Compound; Space group; System; Theory; Remark; Result; observed
Zr3V2Ag; #123; -; PBEsol+DMFT; -; coefficient of the T-linear term in the electronic heat capacity 36.432 mJ/(mol K²); -
Rb3MgH5; I4/mcm; -; DFT-r2SCAN; -; "phonon contribution to the entropy (T = 50 K) 46.8 J/(mol K); phonon contribution to the entropy (T = 100 K) 102.6 J/(mol K); phonon contribution to the entropy (T = 200 K) 180.0 J/(mol K); phonon contribution to the entropy (T = 298 K) 237.6 J/(mol K); phonon contribution to the entropy (T = 600 K) 360.9 J/(mol K); phonon contribution to the entropy (T = 1000 K) 465.3 J/(mol K)"; -
YbUSi2O7; #5; -; r2SCAN+U; -; "energy above the convex hull 1 meV atom⁻¹; D(EF) 0.46 per eV per atom; bare electronic specific heat coefficient γ 11.8 mJ/(mol K²); crystal density 6.46 g cm⁻³; DOS(EF) (with SOC) 0.55 per eV per atom"; -
Nb3S4; #176; -; DFT-r2SCAN; -; "Cp(300 K) 156.1 J/(mol K); specific heat (300 K) 0.384 J/g·K; electronic heat capacity 2.1 J/(mol K)"; -
CuWO3F2; #11; -; DFT-r2SCAN; -; "phonon contribution to the entropy (T = 50 K) 13.3 J/(mol K); phonon contribution to the entropy (T = 100 K) 42.7 J/(mol K); phonon contribution to the entropy (T = 200 K) 102.9 J/(mol K); phonon contribution to the entropy (T = 298 K) 152.6 J/(mol K); phonon contribution to the entropy (T = 600 K) 256.9 J/(mol K); phonon contribution to the entropy (T = 1000 K) 341.6 J/(mol K)"; -
BaPt2Bi2; #139; -; r2SCAN+rVV10; -; "energy above the convex hull 75 meV atom⁻¹; cohesive energy (E_coh) 4.53 eV atom⁻¹; D(EF) 0.45 per eV per atom; bare electronic specific heat coefficient γ 5.30 mJ/(mol K²); crystal density 12.03 g cm⁻³; formation energy with SOC -0.551 eV atom⁻¹"; -
a-FeSiB (atomic ratio Fe:Si:B = 80:6:14); -; -; DFT-r2SCAN; a learned potential made the glass; "vibrational entropy S_vib at room temperature 3.09 k_B per atom; zero-point energy 46.6 meV atom⁻¹"; -
Fe2TiSi; Fm-3m; -; DFT-r2SCAN; -; "phonon contribution to the entropy (T = 50 K) 1.2 J/(mol K); phonon contribution to the entropy (T = 100 K) 10.8 J/(mol K); phonon contribution to the entropy (T = 200 K) 45.2 J/(mol K); phonon contribution to the entropy (T = 298 K) 75.6 J/(mol K); phonon contribution to the entropy (T = 600 K) 139.2 J/(mol K); phonon contribution to the entropy (T = 1000 K) 188.8 J/(mol K)"; -
Sr3CuIn3; #12; -; DFT-r2SCAN; -; "energy above the convex hull 50 meV atom⁻¹; cohesive energy (E_coh) 2.79 eV atom⁻¹; D(EF) 0.62 per eV per atom; bare electronic specific heat coefficient γ 10.29 mJ/(mol K²); crystal density 5.12 g cm⁻³"; -
Ba2LaTe3; #164; -; r2SCAN+rVV10; -; "energy above the convex hull 27 meV atom⁻¹; cohesive energy (E_coh) 4.70 eV atom⁻¹; D(EF) 0.35 per eV per atom; bare electronic specific heat coefficient γ 4.92 mJ/(mol K²); crystal density 5.61 g cm⁻³; formation energy with SOC -1.991 eV atom⁻¹"; -
Co3Ru2Cu2; #12; -; PBEsol+DMFT; -; coefficient of the T-linear term in the electronic heat capacity 49.462 mJ/(mol K²); -
NaCl-type RbH; -; -; r2SCAN+rVV10; -; "molar heat capacity at constant volume at 50 K 19.0 J/(mol K); molar heat capacity at constant volume at 100 K 23.8 J/(mol K); molar heat capacity at constant volume at 200 K 31.6 J/(mol K); molar heat capacity at constant volume at 298 K 38.2 J/(mol K); molar heat capacity at constant volume at 600 K 46.2 J/(mol K); molar heat capacity at constant volume at 1000 K 48.4 J/(mol K)"; -
MgTaNi2; P4/mmm; -; DFT-r2SCAN; -; "energy above the convex hull 105 meV atom⁻¹; cohesive energy (E_coh) 4.88 eV atom⁻¹; D(EF) 0.65 per eV per atom; bare electronic specific heat coefficient γ 6.16 mJ/(mol K²); crystal density 9.64 g cm⁻³; formation energy with SOC -0.139 eV atom⁻¹"; -
Pt4CoAl5; P4/mmm; +1.5% shear strain between [001] and [100]; PBEsol+DMFT; -; coefficient of the T-linear term in the electronic heat capacity 13.54 mJ/(mol K²); -
Rh3Li2; #166; at the lattice parameters of Rh3Ni2; PBEsol+DMFT; -; coefficient of the T-linear term in the electronic heat capacity 9.245 mJ/(mol K²); -
Zr3Ni2PdZn3; P-62m; -; DFT-r2SCAN; -; "energy above the convex hull 0.0 meV atom⁻¹; cohesive energy (E_coh) 4.38 eV atom⁻¹; D(EF) 0.64 per eV per atom; bare electronic specific heat coefficient γ 13.50 mJ/(mol K²); crystal density 7.99 g cm⁻³"; -
Rh8CoNi; #10; -; PBEsol+DMFT; -; coefficient of the T-linear term in the electronic heat capacity 70.70 mJ/(mol K²); -
Sr2Ca2Ru4SiGe3; #107; +2.4% isotropic strain within the (001) plane; PBEsol+DMFT; -; coefficient of the T-linear term in the electronic heat capacity 10.60 mJ/(mol K²); -
Sr2HfO4; #138; -; DFT-r2SCAN; -; "phonon contribution to the entropy (T = 50 K) 15.4 J/(mol K); phonon contribution to the entropy (T = 100 K) 53.9 J/(mol K); phonon contribution to the entropy (T = 200 K) 125.3 J/(mol K); phonon contribution to the entropy (T = 298 K) 179.9 J/(mol K); phonon contribution to the entropy (T = 600 K) 290.5 J/(mol K); phonon contribution to the entropy (T = 1000 K) 376.6 J/(mol K)"; -
rock-salt SnS; Fm-3m; -; DFT-r2SCAN; -; "energy above the convex hull 96 meV atom⁻¹; cohesive energy (E_coh) 3.50 eV atom⁻¹; D(EF) 0.013 per eV per atom; bare electronic specific heat coefficient γ 0.06 mJ/(mol K²); crystal density 5.10 g cm⁻³; formation energy with SOC -0.380 eV atom⁻¹"; SnS (Pnma): cohesive energy = 682 kJ/mol (heats of formation), density = 5.08 g/cm³ (288 to 298 K), formation enthalpy = -100 kJ/mol (298 K)
Sc3Zr3MnAs2; #189; -; DFT-r2SCAN; -; "energy above the convex hull 74 meV atom⁻¹; cohesive energy (E_coh) 4.94 eV atom⁻¹; D(EF) 0.62 per eV per atom; bare electronic specific heat coefficient γ 13.14 mJ/(mol K²); crystal density 5.73 g cm⁻³"; -
NbPbAs; #129; -; PBEsol+DMFT; -; coefficient of the T-linear term in the electronic heat capacity 4.866 mJ/(mol K²); -
Lu3HgN; #221; -; DFT-r2SCAN; -; "energy above the convex hull 16 meV atom⁻¹; cohesive energy (E_coh) 4.75 eV atom⁻¹; D(EF) 0.09 per eV per atom; bare electronic specific heat coefficient γ 1.05 mJ/(mol K²); crystal density 12.31 g cm⁻³; formation energy with SOC -1.137 eV atom⁻¹"; -
Ta3Cr3N; #227; -; DFT-r2SCAN; -; "energy above the convex hull 40 meV atom⁻¹; cohesive energy (E_coh) 5.99 eV atom⁻¹; D(EF) 0.60 per eV per atom; bare electronic specific heat coefficient γ 9.94 mJ/(mol K²); crystal density 12.76 g cm⁻³; formation energy with SOC -0.408 eV atom⁻¹"; -
La4GaSbN; #63; -; r2SCAN+rVV10; -; "energy above the convex hull 70 meV atom⁻¹; cohesive energy (E_coh) 5.01 eV atom⁻¹; D(EF) 0.71 per eV per atom; bare electronic specific heat coefficient γ 11.69 mJ/(mol K²); crystal density 6.32 g cm⁻³; formation energy with SOC -1.074 eV atom⁻¹"; -
VIr; #141; -; PBEsol+DMFT; -; coefficient of the T-linear term in the electronic heat capacity 6.408 mJ/(mol K²); -
Fe2Pd6Zn; Fmmm; -; DFT-r2SCAN; -; "energy above the convex hull 16 meV atom⁻¹; cohesive energy (E_coh) 4.18 eV atom⁻¹; D(EF) 0.35 per eV per atom; bare electronic specific heat coefficient γ 7.56 mJ/(mol K²); crystal density 10.51 g cm⁻³"; -
PdAu2Sn2Sb2; #12; -; PBEsol+DMFT; -; coefficient of the T-linear term in the electronic heat capacity 7.476 mJ/(mol K²); -
CeSm2ErN4; #10; -; DFT-r2SCAN; -; "energy above the convex hull 21 meV atom⁻¹; D(EF) 0.50 per eV per atom; bare electronic specific heat coefficient γ 9.36 mJ/(mol K²); crystal density 8.86 g cm⁻³; μ_tot (excl. Sm 4f and Er 4f moments) 0.00 μB per formula unit"; -
Ca2MgGa4Al3; #115; -; DFT-r2SCAN; -; "energy above the convex hull 35 meV atom⁻¹; cohesive energy (E_coh) 3.18 eV atom⁻¹; D(EF) 0.19 per eV per atom; bare electronic specific heat coefficient γ 4.6 mJ/(mol K²); crystal density 3.74 g cm⁻³"; -
La3Rh2; R-3c; -; DFT-r2SCAN; -; "energy above the convex hull 22 meV atom⁻¹; cohesive energy (E_coh) 5.21 eV atom⁻¹; D(EF) 0.52 per eV per atom; bare electronic specific heat coefficient γ 6.10 mJ/(mol K²); crystal density 7.02 g cm⁻³"; -
MgPt4Pd4; #139; -; PBEsol+DMFT; -; coefficient of the T-linear term in the electronic heat capacity 23.328 mJ/(mol K²); -